Within r2SCAN meta-GGA, CaMg4Si2 [P42/mnm] is found to have a CIE 1976 lightness of 81, an a* coordinate in CIELAB color space of 0.00, a CIE b* of 2 and a chroma in the CIE L*a*b* colour space of 2.
Within r2SCAN meta-GGA, the barium nickel antimonide BaNi₂Sb₂ [C2/m] is found to have a CIE 1976 lightness of 66, an a* coordinate in CIELAB color space of 10, a CIE b* of 7 and a chroma in the CIE L*a*b* colour space of 12.
Within r2SCAN meta-GGA, the strontium palladium gallium germanide Sr₂Pd₆GaGe [C2/m] is found to have a CIE 1976 lightness of 76, an a* coordinate in CIELAB color space of 0.00, a CIE b* of -4 and a chroma in the CIE L*a*b* colour space of 4.
Within r2SCAN meta-GGA, intermetallic Hf₄ZrZn₅ [P4/mmm] is found to have a CIE 1976 lightness of 80, an a* coordinate in CIELAB color space of -2, a CIE b* of 1 and a chroma in the CIE L*a*b* colour space of 2.
Within r2SCAN meta-GGA, CaRh6Bi4 [P-6m2] is found to have a CIE 1976 lightness of 78, an a* coordinate in CIELAB color space of -1, a CIE b* of 5 and a chroma in the CIE L*a*b* colour space of 5.
intermetallic Mg₃CuZn₂ [Cmmm] was studied in r2SCAN meta-GGA, where its CIE 1976 lightness equals 94, its a* coordinate in CIELAB color space equals 1, its CIE b* equals 3 and its chroma in the CIE L*a*b* colour space equals 3.
the scandium tin sulfide Sc₆SnS₄ [Cmcm] was studied in r2SCAN meta-GGA, where its CIE 1976 lightness equals 72, its a* coordinate in CIELAB color space equals 11, its CIE b* equals 8 and its chroma in the CIE L*a*b* colour space equals 13.
Within r2SCAN+rVV10, P₃SeTe₃Y₈ [R3̄m] is found to have a CIE 1976 lightness of 58, an a* coordinate in CIELAB color space of 3, a CIE b* of -2 and a chroma in the CIE L*a*b* colour space of 4.
Within r2SCAN+rVV10, the mercury protactinium chloride Hg₂PaCl₅ [I4/mmm] is found to have a CIE 1976 lightness of 67, an a* coordinate in CIELAB color space of -9, a CIE b* of 26 and a chroma in the CIE L*a*b* colour space of 28.
intermetallic TaVMo₆ [Cmmm] was studied in r2SCAN meta-GGA, where its CIE 1976 lightness equals 81, its a* coordinate in CIELAB color space equals 1, its CIE b* equals 0.00 and its chroma in the CIE L*a*b* colour space equals 1.
the hafnium tantalum antimonide HfTa₂Sb [Cmcm] was studied in r2SCAN meta-GGA, where its CIE 1976 lightness equals 75, its a* coordinate in CIELAB color space equals 2, its CIE b* equals 3 and its chroma in the CIE L*a*b* colour space equals 4.
intermetallic NiIr₃ [I4/mmm] was studied in r2SCAN meta-GGA, where its CIE 1976 lightness equals 89, its a* coordinate in CIELAB color space equals 1, its CIE b* equals 0.00 and its chroma in the CIE L*a*b* colour space equals 1.
Within r2SCAN meta-GGA, intermetallic Ta₅Zn [Cmmm] is found to have a CIE 1976 lightness of 81, an a* coordinate in CIELAB color space of 0.00, a CIE b* of 6 and a chroma in the CIE L*a*b* colour space of 6.
marcasite-type CoSb₂ was studied in r2SCAN meta-GGA, where its CIE 1976 lightness equals 79, its a* coordinate in CIELAB color space equals -2, its CIE b* equals -1 and its chroma in the CIE L*a*b* colour space equals 2.
Within r2SCAN meta-GGA, Mg4Ir7Ge6 [Im-3m] is found to have a CIE 1976 lightness of 74, an a* coordinate in CIELAB color space of -2, a CIE b* of -1 and a chroma in the CIE L*a*b* colour space of 3.
Within r2SCAN meta-GGA, intermetallic CaZr₂Pt₂ [I4/mmm] is found to have a CIE 1976 lightness of 71, an a* coordinate in CIELAB color space of -4, a CIE b* of 0.00 and a chroma in the CIE L*a*b* colour space of 4.
Within r2SCAN meta-GGA, intermetallic WCrAl [P3m1] is found to have a CIE 1976 lightness of 81, an a* coordinate in CIELAB color space of -2, a CIE b* of 1 and a chroma in the CIE L*a*b* colour space of 2.
Within r2SCAN meta-GGA, intermetallic LaScIn₂ [P4/mmm] is found to have a CIE 1976 lightness of 82, an a* coordinate in CIELAB color space of -2, a CIE b* of 4 and a chroma in the CIE L*a*b* colour space of 5.
the strontium copper phosphide SrCuP₂ [Fmm2] was studied in r2SCAN meta-GGA, where its CIE 1976 lightness equals 65, its a* coordinate in CIELAB color space equals 0.00, its CIE b* equals 4 and its chroma in the CIE L*a*b* colour space equals 4.
the lanthanum ruthenium palladium germanide La₂RuPd₃Ge₄ [P4̄m2] was studied in r2SCAN meta-GGA, where its CIE 1976 lightness equals 77, its a* coordinate in CIELAB color space equals 2, its CIE b* equals 5 and its chroma in the CIE L*a*b* colour space equals 5.
Within r2SCAN meta-GGA, intermetallic Mg₂PdAu₄Zn [P4/mmm] is found to have a CIE 1976 lightness of 85, an a* coordinate in CIELAB color space of 2, a CIE b* of 2 and a chroma in the CIE L*a*b* colour space of 3.
Within r2SCAN meta-GGA, the magnesium iridium silicide MgIr₄Si₆ [I4̄2m] is found to have a CIE 1976 lightness of 65, an a* coordinate in CIELAB color space of -1, a CIE b* of -1 and a chroma in the CIE L*a*b* colour space of 1.
intermetallic Mg₂Au₅Al [Pbam] was studied in r2SCAN meta-GGA, where its CIE 1976 lightness equals 91, its a* coordinate in CIELAB color space equals 0.00, its CIE b* equals 3 and its chroma in the CIE L*a*b* colour space equals 3.
Within r2SCAN meta-GGA, intermetallic Sr₂Cu₆Zn₃ [R3̄c] is found to have a CIE 1976 lightness of 86, an a* coordinate in CIELAB color space of -2, a CIE b* of 7 and a chroma in the CIE L*a*b* colour space of 7.